Computed values

Crystal	Symmetry	Case	Method	Work function [eV]	experiment
FeCo₂B	-	slab model of the (010) surface, ~10 Å thick, outermost Co replaced by Pd	DFT (PBEsol)	4.56	-
nickel(0001)	P6₃/mmc, #194	terminated by Ni over Ni	r2SCAN meta-GGA	4.87	Ni (Fm-3m): work function = 5.03 eV (polycrystal, thermionic)
La₅P₄Se(011)	Immm, #71	terminated by half a layer of Se over La	r2SCAN+rVV10	3.14	-
Ti₉O₂N₄(10-10)	P-3c1, #165	terminated by Ti₃N₂ over Ti₃N₂	r2SCAN meta-GGA	3.42	-
ScVPt₂Sn₂(001)	Pmn2₁, #31	terminated by Pt over ScVSn₂	r2SCAN meta-GGA	4.13	-
Ca₆Ag₃Ge₅(001)	Cm, #8	terminated by CaGe over CaGe, CaGe, CaGe and Ca	r2SCAN meta-GGA	3.45	-
zirconium tin carbide MAX phase(10-11)	-	terminated by Zr over C	r2SCAN meta-GGA	3.27	-
CdSn₄Se₅(001)	I4/mmm, #139	slab thickness = 14.7 Å	SCAN+rVV10	4.32	-
ScOsGe(11-20)	P-62m, #189	terminated by Os over 2 Sc	r2SCAN meta-GGA	3.77	-
TiCoSi4	R-3m	(11-20) surface, 3.6 Å film	SCAN+rVV10	4.66	-
Cu₄As(110)	I4/m, #87	slab thickness = 12.3 Å	r2SCAN+D3(BJ)	4.11	-
Fe₅Pd(031)	Cmmm, #65	-	r2SCAN meta-GGA	3.94	-
B11 ZrAg(001)	-	-	r2SCAN meta-GGA	4.21	-
MgPd₅Ag₄(110)	P4/mmm, #123	slab thickness = 8.9 Å	r2SCAN meta-GGA	4.59	-
Th₃In₂C(061)	Cmmm, #65	-	r2SCAN meta-GGA	3.18	-
U2PdGa3	P63/mmc	(10-10) surface	r2SCAN meta-GGA	3.20	-
NpAsS(100)	P4/nmm, #129	slab thickness = 5.7 Å	DFT (PBEsol)	3.99	-
La₃Ni₂B₂N₃(110)	I4/mmm, #139	non-spin-polarized	r2SCAN meta-GGA	2.51	-
YAgBi2	P4/nmm	(001) surface	r2SCAN+rVV10	4.45	-
WRu₂Zn(110)	Fm-3m, #225	slab thickness = 6.4 Å	DFT (PBEsol)	4.86	-
RuIr₂Ga₄Sn(001)	P-4n2, #118	-	r2SCAN meta-GGA	4.62	-
Fe₃GaGe₂(10-11)	P6/mmm, #191	terminated by 2 Fe over Ge	r2SCAN meta-GGA	3.90	-
BaCaAs2	P-6m2	(11-20) surface, 9.5 Å film	DFT-LDA	2.84	-
Na₂TaVSe₄(11-20)	P-6m2, #187	slab thickness = 8.6 Å	r2SCAN+D3(BJ)-ATM	4.30	-
SrCu₃O₄(110)	P4/mmm, #123	terminated by Cu₂O₂ over SrCuO₂	r2SCAN meta-GGA	5.00	-
Fe₃Rh(110)	Fm-3m, #225	-	r2SCAN meta-GGA	4.74	-
Mg₅Zn(001)	P4/mmm, #123	terminated by Mg over Mg, Mg, Mg and Zn	r2SCAN meta-GGA	3.74	-
FeTh₂N₄(101)	I4/mmm, #139	-	DFT (PBEsol)	4.07	-
Ir₂PdSi₂(100)	P4/mbm, #127	slab thickness = 14.0 Å	BLYP	4.39	-
Sc₅HfN₄(001)	C2/m, #12	terminated by Sc over Sc and N	r2SCAN meta-GGA	3.58	-
Ni₂Pd₅Sb(114)	I4/mmm, #139	-	r2SCAN meta-GGA	4.71	-
MnFeGe(100)	Pmmn, #59	terminated by half a layer of MnFeGe over MnFeGe	r2SCAN meta-GGA	4.08	-